compound; symmetry; method; result
MgZnFe₄O₈; F-43m; r2SCAN+U; "conventional cell volume 605.4 Å³; number of formula units Z 4; volume per atom 10.81 Å³"
Cd₂AsI; I-42d; r2SCAN+rVV10; "conventional cell volume 532.3 Å³; number of atoms in the cell 16; volume per atom 33.27 Å³"
MgGeSb₂O₈; C2/m; DFT-PBEsol; "conventional cell volume 299.5 Å³; number of formula units Z 2"
m-zirconium oxide; -; DFT-PBE; "conventional cell volume 145.1 Å³; number of formula units Z 4"